DFT results

HSE06 hybrid DFT gives Ba6Ho3AlO12 (P2/c) (remark: 4f moments left out) a net moment per formula unit of 0.00 μB.
r2SCAN meta-GGA predicts that V6Mo3ZnSn2 (Immm) (remark: doubtful; another spin order may be lower) has a net moment per formula unit of 8.21 μB.
r2SCAN meta-GGA predicts that UAu2Pb (P4/mmm) has a net moment per formula unit of 0.00 μB.
PBEsol+U gives rutile NiF2 a net moment per formula unit of 0.00 μB.
r²SCAN+U gives Bi2MgCo2O8 (C2/m) a net moment per formula unit of 0.00 μB.
rev-vdW-DF2 predicts that haydeeite (Cu3Mg(OH)6Cl2) has a net moment per formula unit of 3.00 μB.
PBEsol+U gives CsMnBr3 (P63/mmc) (remark: not the ground state) a net moment per formula unit of 5.0 μB.
r2SCAN meta-GGA gives V6Ga2P (P-62m) a net moment per formula unit of 0.00 μB.
r2SCAN meta-GGA gives Zn3MnVN4 (P31m) (remark: the magnetic order is undecided) a net moment per formula unit of 0.67 μB.
r²SCAN+rVV10 predicts that Hg4TeSeS2 (I-42m) has a net moment per formula unit of 0.00 μB.
r²SCANh gives NbRhSn half-Heusler a net moment per formula unit of 0.00 μB.
r²SCANh gives MgAl6P4Te4 (F-43m) a net moment per formula unit of 0.00 μB.
DFT (PBEsol) predicts that Zr3V3C5N (P4/mmm) has a net moment per formula unit of 0.31 μB.
HSE06 hybrid DFT gives BaFe2O4 (Cmc21) a net moment per formula unit of 0.00 μB.
r²SCAN+rVV10 predicts that Hg2PoS (R3m) has a net moment per formula unit of 0.00 μB.
r²SCAN+rVV10 predicts that Cs3PbSb3 (Cm) has a net moment per formula unit of 0.00 μB.
r2SCAN meta-GGA predicts that Gd2Cu2Tl (Cmmm) has a net moment per formula unit of 15.17 μB.
DFT (PBE) gives CuB6S2 (C2/m) a net moment per formula unit of 0.00 μB.
r²SCAN+rVV10 predicts that VO(PO4) (P4/n) has a net moment per formula unit of 0.00 μB.
DFT (PBE) gives NiFe (P4/nmm) a net moment per formula unit of 3.09 μB.
DFT-LDA gives D019 Mn3Ga (P63/mmc) a net moment per formula unit of 8.18 μB.
DFT (PBEsol) predicts that Co3PtNi3 (P63/m) has a net moment per formula unit of 7.60 μB.
DFT (PBE) gives MgMnTi2O6 (R3) (remark: other calculations of this phase find no net moment) a net moment per formula unit of 5.0 μB.
r²SCANh predicts that CdAlPS (I212121) has a net moment per formula unit of 0.00 μB.
r2SCAN meta-GGA gives Sc5FeZn4 (P4/mmm) a net moment per formula unit of 0.00 μB.
DFT (PBEsol) gives CaFeSb2 (P4/nmm) a net moment per formula unit of 0.00 μB.
r2SCAN meta-GGA predicts that SrBi2NiSe5 (P4/mbm) has a net moment per formula unit of 0.00 μB.
DFT (PBEsol) gives CePtBi (F-43m) (remark: other calculations of this phase find no net moment) a net moment per formula unit of 0.95 μB.
optB86b-vdW predicts that Ta2Al5Co (Cmmm) (remark: not the ground state) has a net moment per formula unit of 2.28 μB.
optB86b-vdW predicts that AlSiTe3 (P-31m) has a net moment per formula unit of 0.00 μB.
DFT (PBE) gives BaAl2Si2 (I4/mmm) a net moment per formula unit of 0.00 μB.
r²SCAN+rVV10 gives cubic BaBiO3 (Fm-3m) a net moment per formula unit of 0.00 μB.